First-principles data

- InGa2Te4 [P-42m]: r²SCAN+rVV10 Re(ε) at 633 nm 9.7, imaginary part of the relative permittivity at 633 nm 2.1